First-principles data

According to r2SCAN+rVV10, the CoSi (110)/Ti3B4 (001) interface has a work of separation of 3.59 J/m², a shortest interatomic distance across the interface of 2.13 Å and a contact potential V_c of 1.23 eV. According to r2SCAN+rVV10, the CuInS2 (103)/CuGaS2 (103) interface has a work of separation of 1.81 J/m², a shortest interatomic distance across the interface of 2.28 Å and a potential step due to the interface dipole of 0.18 eV. According to r2SCAN+rVV10, the ThIr5 (10-10)/SrBi2Ta2O9 (110) interface (remark: this method failed a lab check: work of separation) has a work of separation of 2.33 J/m². According to r2SCAN+rVV10, the MoSi2 (001)/tetragonal YSi2 (001) interface has a work of separation of 2.40 J/m², a shortest interatomic distance across the interface of 2.24 Å and a contact potential V_c of 0.113 eV. According to r2SCAN+rVV10, the Sc5Si3 (0001)/InSe (0001) (P6_3/mmc) interface (remark: this method failed a lab check: work of separation) has a work of separation of 1.89 J/m². At the r2SCAN+rVV10 level, the La2SiO5 (10-1)/K2HgO2 (001) interface shows a work of separation of 0.386 J/m², a shortest interatomic distance across the interface of 2.38 Å and an interfacial dipole shift of 2.03 eV. At the r2SCAN+rVV10 level, the BaS3 (100)/CdZnTe2 (100) [zincblende (110)] interface shows a work of separation of 0.28 J/m², a shortest interatomic distance across the interface of 2.65 Å and an interfacial dipole shift of -0.40 eV. At the r2SCAN+rVV10 level, the NiBr2 (0001)/rhombohedral Al2O3 (0001) interface shows a work of separation of 0.359 J/m², a shortest interatomic distance across the interface of 2.83 Å and an interfacial dipole shift of -0.556 eV.